DFT results

At the G0W0@r2SCAN (with r2SCAN's spin-orbit coupling added) level, Bi2Ge2S5 in P-3m1 shows a theoretical minimum direct band gap (G0W0+SOC) of 0.83 eV and a theoretical minimum direct gap minus fundamental gap from G0W0 with spin-orbit coupling of 0.09 eV.
At the HSE06 level, LuZrF7 in P21 shows a theoretical band gap of 8.38 eV.